First-principles data

According to r²SCAN+D3(BJ), C2As2F12N2Te4 (P21/c) (at 4 GPa) has a longest C bond length in the first coordination shell of 1.155 Å and a volume strain ε_V of -14.49 %.